MgB (No. 63) / derived from r2SCAN, and from the RPA on the lowest face (on RPBE's orbitals, with r2SCAN's relaxation) / shear modulus × atomic spacing / surface energy (RPA) 18.5